Calculated properties

| Formula | Space group | Theory | Result |
|---|---|---|---|
| RhIr | R$\bar{3}$m | r2SCAN | field gradient's asymmetry (Rh) 0.00 |
| BaRuB | P4/nmm | r2SCAN+rVV10 | field gradient's asymmetry (Ba) 0.00; field gradient's asymmetry (Ru) 0.00 |